Simulation summary

- Ba$_6$Te$_2$Se$_3$S (C2/m): r²SCAN+rVV10 nearest neighbours (Ba–Se) 3.27 Å, nearest neighbours (Ba–S) 3.29 Å, nearest neighbours (Ba–Te) 3.42 Å
- MgZrPt2Sb2 (I-42d), electrons: r²SCAN + SOC (remark: The undoped crystal's own electrons and holes change the coefficient by 10 μV/K or more up to 10¹⁸ per cm³ at 600 K and up to 10¹⁹ at 900 K, and the second set's often at heavier doping and lower temperature too. Those values, of which some even have their sign reversed, hang on the gap, and on giving electrons and holes the same relaxation time. HSE06 gives these bands a gap of 0.46 eV) highest power factor over relaxation time (300 K) 7.2 ×10¹⁰ W/(m K² s), highest power factor over relaxation time (600 K) 23 ×10¹⁰ W/(m K² s), highest power factor over relaxation time (900 K) 37 ×10¹⁰ W/(m K² s)
- Ba$_3$Mg$_2$Sb$_4$ (C2/m): r²SCAN+rVV10 rms displacement along one axis at 0 K (Ba) 0.042 Å, rms displacement along one axis at 0 K (Mg) 0.061 Å, rms displacement along one axis at 0 K (Sb) 0.042 Å
- In3AlP4 (R3m), +0.75% shear strain between [11-20] and [0001]: DFT-r2SCAN (remark: without LO-TO splitting) top optical phonon 437 cm-1
- AuInAg (R$\bar{3}$m): DFT-HSE06 calculated band gap 0.0 eV
- CdIn$_2$GeAs$_4$ (I$\bar{4}$2m), T = 300 K: r²SCAN+rVV10 frequency below which heat is carried in 100 nm grains (50%) 47 cm-1, frequency below which heat is carried in 100 nm grains (90%) 113 cm-1
- CaYNi$_2$Si$_4$ (Amm2): DFT-r2SCAN field gradient Vzz (Ca) 1.43 ×10²¹ V/m², field gradient's asymmetry (Ca) 0.32, quadrupole coupling size (Ca) 1.41 MHz, highest NQR line (Ca) 0.300 MHz, field gradient Vzz (Y) 4.33 ×10²¹ V/m², field gradient's asymmetry (Y) 0.45
- P4/mmm MnPt(001)/Pm$\bar{3}$m CsPbBr$_3$(100): r²SCAN+rVV10 shortest distance across 2.76 Å, interface dipole 0.349 eV
- Sr$_2$Ti$_3$O$_8$ (C2/m), start: r²SCAN, carriers: electrons: G0W0 from r²SCAN electron mass by G0W0, in the lightest direction 0.49 mₑ, electron mass by G0W0, in the heaviest direction 2.26 mₑ, assured density-of-states mass of the electrons by G0W0 1.36 mₑ, complexity factor of the electrons by G0W0 3, assured complexity factor of the electrons by G0W0 2.5
- TiNb2CN2 (P-3m1): DFT-HSE06 lowest optical phonon at the zone centre (negative if imaginary) 154.2 cm⁻¹
- Nb$_6$Co$_{16}$Si$_7$ (Fm$\bar{3}$m): DFT-r2SCAN mean phonon frequency (Nb) 162 cm-1, mean phonon frequency (Co) 239 cm-1, mean phonon frequency (Si) 353 cm-1
- Mg$_3$(AsO$_4$)$_2$ (P2$_1$/c): DFT-HSE06 electronic permittivity 2.55, refractive index 1.60, birefringence 0.037, reflectance below the gap 0.053, electronic polarisability 14.0 Å³ per formula unit